Computed values

At the r2SCAN level, SrSeO4 [P21/c] shows a 44 component of the elastic stiffness tensor in Voigt notation of 29.3 GPa, a 55 component of the elastic stiffness tensor in Voigt notation of 23.4 GPa, a 66 component of the elastic stiffness tensor in Voigt notation of 25.4 GPa, a 15 component of the elastic stiffness tensor in Voigt notation of 0.4 GPa, a 25 component of the elastic stiffness tensor in Voigt notation of -7.5 GPa and a 35 component of the elastic stiffness tensor in Voigt notation of -7.8 GPa.
At the r2SCAN + spin-orbit coupling level, cubic BaPtAs (remark: The undoped crystal's own electrons and holes change the coefficient by 10 μV/K or more up to 10²¹ per cm³ at 300 K, up to 10²¹ at 600 K and up to 10²¹ at 900 K, and the second set's often at heavier doping and lower temperature too. Those values, of which some even have their sign reversed, hang on the overlap, and on giving electrons and holes the same relaxation time. r2SCAN can close a real gap. HSE06 gives these bands no gap) shows a relaxation-time-normalized electrical conductivity of the undoped crystal at 300 K of 39 ×10¹⁸ per Ω m s, a relaxation-time-normalized electrical conductivity of the undoped crystal at 600 K of 43 ×10¹⁸ per Ω m s and a relaxation-time-normalized electrical conductivity of the undoped crystal at 900 K of 48 ×10¹⁸ per Ω m s.
According to HSE06, the Cd$_{\mathrm{Cu}}$ defect in CuC$_2$N$_3$ [No. 63] has a (+/0) defect level above the top of the valence band of 2.36 eV, a (+/0) defect level below the bottom of the conduction band of 1.04 eV, a (0/−) defect level above the top of the valence band of 3.12 eV and a (0/−) defect level below the bottom of the conduction band of 0.28 eV.
At the r2SCAN level, Na$_3$NpHf$_2$N$_6$ [No. 12] shows a shortest Np–N bond length of 2.12 Å, a shortest Hf–N bond length of 2.21 Å and a shortest Na–N bond length of 2.55 Å.
At the r2SCAN level, KLiCdO$_2$ [No. 12] shows a bulk modulus B$_0$ of 54 GPa.
According to r2SCAN+U+rVV10, (NH$_4$)$_2$CrF$_5$·6H$_2$O [No. 165] has a mean Bader atomic volume of nitrogen of 17.6 Å³, a mean Bader atomic volume of hydrogen of 1.8 Å³, a mean Bader atomic volume of chromium of 7.8 Å³, a mean Bader atomic volume of oxygen of 16.9 Å³ and a mean Bader atomic volume of fluorine of 16.9 Å³.
At the M06 level, α-quartz SiO2 [P3221] shows a theoretical E$_g$ of 8.32 eV. In the lab, it shows a band gap of 9.3 eV (quartz, single crystal, 298 K, indirect).
According to r2SCAN+U and HSE06, AlVO3 [Pnma] has an ε$_∞$ of 4.60, an index of refraction (n) of 2.14, a Δn of 0.136, a reflectivity below the band gap of 0.132, an electronic dipole polarizability of 5.78 Å³ per formula unit and a frequency of the highest polar LO mode of 834 cm-1.
According to r2SCAN, LiTa$_6$O$_{15}$ [No. 26] has a mean Bader atomic volume of lithium of 3.5 Å³, a mean Bader atomic volume of tantalum of 10.7 Å³ and a mean Bader atomic volume of oxygen of 14.8 Å³.
At the r2SCAN level, YP3O9 [C2221] (at 300 K) shows a cubic-to-harmonic force ratio in percent at classical thermal displacements of 13.
At the r2SCAN level, NbFePt6 [P4/mmm] shows an EFG tensor eigenvalue V$_{zz}$ for Nb of 0.47 ×10²¹ V/m², a (V$_{xx}$ − V$_{yy}$)/V$_{zz}$ at the Nb site of 0.67, an absolute value of the nuclear quadrupole coupling constant of niobium of 3.66 MHz, a highest-frequency Nb NQR line of 0.588 MHz and an EFG tensor eigenvalue V$_{zz}$ for Fe of 5.36 ×10²¹ V/m².
According to r2SCAN, Ba$_3$Nb$_2$O$_2$(PO$_4$)$_4$ [No. 2] has a frequency ω of the strongest infrared-active mode of 896 cm-1, an intensity of the strongest IR band of 4628 km/mol, a combined IR intensity of all vibrational modes of 24960 km/mol and a frequency of the highest polar LO mode of 1185 cm-1.
According to r2SCAN+U shifted to the HSE06 gap, CsUCl4 [C2/c] has a zero-frequency electronic refractive index of 2.41, an ε$_∞$ of 5.82, a static electronic birefringence of 1.659, a birefringence at 589 nm of 0.902, a lowest photon energy with direct absorption coefficient α$_{dir}$ ≥ 1 μm⁻¹ of 0.87 eV and a theoretical absorption onset relative to the band gap of 0.00 eV.
At the HSE06+BSE level, As$_2$O$_3$ [No. 160] (uniaxial strain ∥ [1$\bar{1}$00]: -3%) shows a binding energy of the lowest zero-momentum exciton of 0.730 eV, an energy of the lowest optically active exciton of 4.072 eV and a refractive index n at 589 nm with electron-hole interaction of 2.005. Experimentally, unstrained As2O3 (phase not stated) has a refractive index of 1.755 (single crystal, at 589 nm).
According to r2SCAN+rVV10, an Y(0001)/PtSi(011) stack has an interfacial distance of 1.74 Å.
According to r2SCAN, LaInS$_2$ [No. 166] has a lowest optical phonon frequency at Γ (imaginary shown as negative) of 37.03 cm-1.
According to r2SCAN+rVV10 with HSE06 band edges, the Te$_{\mathrm{i}}$ defect in ordered MgTe$_{0.5}$S$_{0.5}$ [No. 156] (in the growth environment that most promotes this defect) has a defect formation energy of the +2 charge state for E$_F$ at the valence band edge of 1.73 eV, a defect formation energy of the +1 charge state for E$_F$ at the valence band edge of 1.73 eV, a defect formation energy of the 0 charge state for E$_F$ at the valence band edge of 1.79 eV and a defect formation energy of the -1 charge state for E$_F$ at the valence band edge of 3.31 eV.
According to r2SCAN+rVV10, HfBi$_2$ [No. 58] has a density of states at the Fermi level with spin-orbit coupling of 0.26 per eV per atom.
According to HSE06, AgAl$_2$O$_3$Br [No. 8] (cell parameters taken from AgAl$_2$O$_3$I) has a theoretical E$_g$ of 2.19 eV.
At the r2SCAN level, La2RhPd4Sb3 [P-4m2] shows an EFG tensor eigenvalue V$_{zz}$ for La of 2.68 ×10²¹ V/m², a (V$_{xx}$ − V$_{yy}$)/V$_{zz}$ at the La site of 0.37, an absolute value of the nuclear quadrupole coupling constant of lanthanum of 13.4 MHz, a highest-frequency La NQR line of 2.82 MHz, an EFG tensor eigenvalue V$_{zz}$ for Rh of 2.01 ×10²¹ V/m² and a (V$_{xx}$ − V$_{yy}$)/V$_{zz}$ at the Rh site of 0.00.
According to r2SCAN+rVV10 with HSE06 band edges, the Ni$_{\mathrm{Te}}$ defect in In$_2$TeSe$_4$ [No. 87] (remark: further charges may be stable) has a number of unpaired electrons in the 0 charge state of 0.00 and a number of unpaired electrons in the -1 charge state of 1.
According to r2SCAN, LiTiVSe$_4$ [No. 8] has a magnetization M of 0.29 μB per atom.
According to r2SCAN+U+rVV10 shifted to the HSE06 gap, KWCl6 [C2/c] has a RI at 589 nm (along b) of 2.44, a n (λ = 589 nm, E at 3° to c) of 2.44 and a refractive index at 589 nm for light polarized almost perpendicular to the bc plane of 2.60.
At the r2SCAN level, Sc4NiRh2Pd [R-3m] shows a mean Bader atomic volume of scandium of 10.5 Å³, a mean Bader atomic volume of nickel of 19.3 Å³, a mean Bader atomic volume of rhodium of 24.7 Å³ and a mean Bader atomic volume of palladium of 22.8 Å³.
According to r2SCAN, CuTi$_2$(PO$_4$)$_3$ [No. 167] has a n(O 2p) per atom summed over filled states of 5.0 and a VBM-referenced center of mass of the occupied O 2p partial DOS of -5.49 eV.
According to HSE06, C$_{15}$H$_{14}$O$_2$S [No. 2] has a theoretical E$_g$ of 2.73 eV.
According to r2SCAN, the B 1s core level of BN [No. 42] (reference: ZrB2, in space group 191) has a core-level binding energy referenced to the VBM of 188.44 eV, a core-level ΔE$_b$ of 0.54 eV, an initial-state contribution to the binding energy shift of -1.65 eV and a screening contribution to the core-level shift of 2.19 eV.
At the MACE-MPA-0 (machine-learned potential) level, ZrTi$_2$Al$_2$ [No. 127] shows a bulk modulus B$_0$ of 127 GPa.
According to r2SCAN, La$_2$Pd$_3$CuGe$_4$ [No. 115] has a modulus of rigidity (G) of 41.9 GPa, a modulus of elasticity of 112 GPa, a Poisson's coefficient ν of 0.34, a crystallographic density D$_x$ of 8.22 g/cc, a bulk modulus (K) of 113 GPa and a universal anisotropy factor A$_U$ of 0.47.
At the HSE06 + spin-orbit coupling level, n-type carriers in Sr$_2$ZnWO$_6$ [No. 87] shows a max. power factor/τ (T = 300 K) of 18 ×10¹⁰ W/(m K² s), a max. power factor/τ (T = 600 K) of 31 ×10¹⁰ W/(m K² s) and a max. power factor/τ (T = 900 K) of 32 ×10¹⁰ W/(m K² s).
At the r2SCAN+rVV10 level, NaNbTe2 [#194] shows an absolute value of the nuclear quadrupole coupling constant of niobium of 37.7 MHz, a highest-frequency Nb NQR line of 6.28 MHz, an EFG tensor eigenvalue V$_{zz}$ for Te of -4.86 ×10²¹ V/m² and a (V$_{xx}$ − V$_{yy}$)/V$_{zz}$ at the Te site of 0.00.
At the r2SCAN level, CoNi2Rh [I4/mmm] shows an absolute value of the nuclear quadrupole coupling constant of nickel of 8.88 MHz, a highest-frequency Ni NQR line of 4.44 MHz, an EFG tensor eigenvalue V$_{zz}$ for Rh of -1.75 ×10²¹ V/m² and a (V$_{xx}$ − V$_{yy}$)/V$_{zz}$ at the Rh site of 0.00.